{"formula": "cubic Nb6PdGa", "sg": "Pm-3, #200", "xc": "PBEsol+DMFT", "electronic heat capacity coefficient γ [mJ/(mol K²)]": 38.640}
{"formula": "rhombohedral ordered Ga0.5Al0.5O", "sg": "R-3m, #166", "xc": "r2SCAN meta-GGA", "energy above hull [meV/atom]": 97, "cohesive energy [eV/atom]": 5.44, "states at Fermi level [per eV per atom]": 0.01, "unenhanced Sommerfeld coefficient [mJ/(mol K²)]": 0.04, "density [g/cm³]": 5.19}
{"formula": "tetragonal HfCo2Au", "sg": "P4/mmm, #123", "xc": "r2SCAN meta-GGA", "energy above hull [meV/atom]": 154, "cohesive energy [eV/atom]": 5.01, "states at Fermi level [per eV per atom]": 0.28, "unenhanced Sommerfeld coefficient [mJ/(mol K²)]": 2.68, "density [g/cm³]": 14.46, "formation energy with spin-orbit coupling [eV/atom]": -0.229}
{"formula": "hexagonal LaSc2Ga6", "sg": "P6/mmm, #191", "xc": "r2SCAN meta-GGA", "energy above hull [meV/atom]": 79, "cohesive energy [eV/atom]": 3.83, "states at Fermi level [per eV per atom]": 0.42, "unenhanced Sommerfeld coefficient [mJ/(mol K²)]": 9.00, "density [g/cm³]": 5.82}
{"formula": "cubic Rh2PdSn", "sg": "Fm-3m, #225", "xc": "r2SCAN meta-GGA", "energy above hull [meV/atom]": 89, "cohesive energy [eV/atom]": 4.83, "states at Fermi level [per eV per atom]": 1.21, "unenhanced Sommerfeld coefficient [mJ/(mol K²)]": 11.44, "density [g/cm³]": 11.55, "formation energy with spin-orbit coupling [eV/atom]": -0.268}
{"formula": "CaCu2Ga", "sg": "P63/mmc", "case": "element: Ga", "xc": "r2SCAN, harmonic", "ratio of the lowest phonon gap's upper edge to its lower (1 if there is no gap) by r2SCAN": 1, "zero-point energy by r2SCAN [meV per atom]": 27.6, "vibrational entropy at 298 K by r2SCAN [J/(mol K)]": 144.4, "mean frequency of Ga's vibrations by r2SCAN [cm⁻¹]": 151, "mean force constant of Ga by r2SCAN [N/m]": 118, "root-mean-square displacement of Ga along one axis at 0 K by r2SCAN [Å]": 0.0467}
{"formula": "tetragonal MnCo2AlC", "sg": "P4/mmm, #123", "xc": "r2SCAN meta-GGA", "energy above hull [meV/atom]": 186, "cohesive energy [eV/atom]": 4.88, "states at Fermi level [per eV per atom]": 0.53, "unenhanced Sommerfeld coefficient [mJ/(mol K²)]": 6.30, "density [g/cm³]": 6.61}
{"formula": "hexagonal La5Sn3As", "sg": "P6_3/mcm, #193", "xc": "r2SCAN meta-GGA", "energy above hull [meV/atom]": 28, "cohesive energy [eV/atom]": 4.69, "states at Fermi level [per eV per atom]": 0.13, "unenhanced Sommerfeld coefficient [mJ/(mol K²)]": 2.70, "density [g/cm³]": 6.33, "formation energy with spin-orbit coupling [eV/atom]": -1.108}
{"formula": "rhombohedral PtBi2S", "sg": "R-3m, #166", "xc": "r2SCAN meta-GGA", "energy above hull [meV/atom]": 134, "cohesive energy [eV/atom]": 3.52, "states at Fermi level [per eV per atom]": 0.41, "unenhanced Sommerfeld coefficient [mJ/(mol K²)]": 3.88, "density [g/cm³]": 11.15, "formation energy with spin-orbit coupling [eV/atom]": -0.120}
{"formula": "rhombohedral YPd4CuIn2", "sg": "R-3m, #166", "xc": "r2SCAN meta-GGA", "energy above hull [meV/atom]": 53, "cohesive energy [eV/atom]": 4.26, "states at Fermi level [per eV per atom]": 0.39, "unenhanced Sommerfeld coefficient [mJ/(mol K²)]": 7.44, "density [g/cm³]": 9.64}
{"formula": "rhombohedral lithium orthotellurate (Li6TeO6)", "sg": "R-3, #148", "xc": "r2SCAN meta-GGA", "vibrational entropy (50 K) [J/(mol K)]": 6, "vibrational entropy (100 K) [J/(mol K)]": 32, "vibrational entropy (200 K) [J/(mol K)]": 112, "vibrational entropy (298 K) [J/(mol K)]": 194, "vibrational entropy (600 K) [J/(mol K)]": 382, "vibrational entropy (1000 K) [J/(mol K)]": 538}
{"formula": "hexagonal TaRu2", "sg": "P6_3/mmc, #194", "xc": "PBEsol+DMFT", "electronic heat capacity coefficient γ [mJ/(mol K²)]": 7.068}
{"formula": "orthorhombic Cs2NiMnS4", "sg": "Fddd, #70", "xc": "r2SCAN+rVV10", "energy above hull [meV/atom]": 44, "cohesive energy [eV/atom]": 3.80, "states at Fermi level [per eV per atom]": 0.34, "unenhanced Sommerfeld coefficient [mJ/(mol K²)]": 6.40, "density [g/cm³]": 3.75}
{"formula": "hexagonal CaPdPb", "sg": "P-62m, #189", "xc": "r2SCAN meta-GGA", "energy above hull [meV/atom]": 6, "cohesive energy [eV/atom]": 3.69, "states at Fermi level [per eV per atom]": 0.48, "unenhanced Sommerfeld coefficient [mJ/(mol K²)]": 3.39, "density [g/cm³]": 8.43, "formation energy with spin-orbit coupling [eV/atom]": -0.694}
{"formula": "tetragonal ZrNi2Si2", "sg": "I4/mmm, #139", "case": "pressure: 7.5 GPa", "xc": "PET-OMAD-S (machine-learned potential)", "lowest optical phonon at the zone centre (negative if imaginary) [cm⁻¹]": 185.7, "mean linear thermal expansion coefficient at 300 K [10⁻⁶/K]": 10.77, "mean Grüneisen parameter at 300 K": 2.330, "heat capacity at constant pressure at 300 K [J/(mol K)]": 109.40, "entropy at 298.15 K [J/(mol K)]": 119.30}
{"formula": "orthorhombic La2Au3Zn", "sg": "Fmmm, #69", "xc": "r2SCAN meta-GGA", "energy above hull [meV/atom]": 0.0, "cohesive energy [eV/atom]": 4.09, "states at Fermi level [per eV per atom]": 0.67, "unenhanced Sommerfeld coefficient [mJ/(mol K²)]": 9.42, "density [g/cm³]": 10.85, "formation energy with spin-orbit coupling [eV/atom]": -0.846}